1. Ba4LaZr3O12 (Im-3m): DFT-r2SCAN total magnetic moment per atom 0.05 μB/atom
2. Sr₂SnSe₅ (P2₁2₁2, no. 18): vdW-DF3-opt2 ΔH_f -1.23 eV atom⁻¹
3. C₉H₁₅NO₈ (P2₁, no. 4): r²SCAN+rVV10 electron m* (∥ a) 1.2 m0, effective electron mass in the b direction 12 m0
4. Sc₈AsP₅Te₂ (Immm, no. 71): HSEsol calculated E_g 0.00 eV
5. rhombohedral CaC₆, (0001) face, top layer a half layer of Ca, then 6 C: DFT-r2SCAN workfunction 3.14 eV
6. Hf(SeO3)2 (P21/c), (001) surface, ending in Se (out of SeO) over O, O (out of SeO) and O, from the bulk band edges: DFT-r2SCAN surface electron affinity (EA) 2.23 eV
7. MnP-type palladium monosilicide (Pnma, no. 62): mTASK density of states N(E) averaged over approximately E_F ± 0.2 eV 0.210 states/eV per atom
8. manganese orthosilicate olivine: r²SCAN+U per-axis rms displacement of Mn atoms from equilibrium at 0 K 0.045 Å, per-axis rms displacement of Si atoms from equilibrium at 0 K 0.041 Å, per-axis rms displacement of O atoms from equilibrium at 0 K 0.056 Å
9. tetragonal KIn₂ClBr₂ (I4/mmm, #139), rubidium on the potassium site, 1 in every 5 substituted: DFT (LDA) calculated widest DOS gap near the Fermi level E_F 1.605 eV, calculated electronic gap between occupied and empty levels 1.605 eV
10. ScMn₃Ni₈ (P3m1, no. 156): DFT-r2SCAN calculated E_g 0.00 eV
11. C₁₄H₁₂O₈S (P1̄, no. 2): DFT-HSE06 calculated E_g 4.25 eV
12. HgCd₃Se₂Te₂ (Cmm2, no. 35): DFT-r2SCAN average electron effective mass 0.05 m0
13. LaNiSi₂ (Cmcm, no. 63): isotropic Eliashberg theory in r²SCAN superconducting T_c within the isotropic approximation to Eliashberg theory 0.5 K
14. TiTa₂Mo₄ (C2/m, no. 12): DFT-r2SCAN ΔH_f -0.10 eV atom⁻¹
15. Ba₂CuZnSn₂ (P6̄m2, no. 187): DFT-r2SCAN principal EFG component V_zz at the Ba site -4.49 ×10²¹ V/m², EFG asymmetry (Ba) 0.00, modulus of the barium nuclear quadrupole coupling e²Qq/h 25.6 MHz, maximum barium nuclear quadrupole resonance (NQR) frequency 12.8 MHz, principal EFG component V_zz at the Cu site 3.65 ×10²¹ V/m², EFG asymmetry (Cu) 0.00
16. Mn₂PtBr₈ (C2/m, no. 12): r²SCAN+U+rVV10 average Bader charge of Mn 1.31 e, average Bader charge of Pt 0.63 e, average Bader charge of Br -0.41 e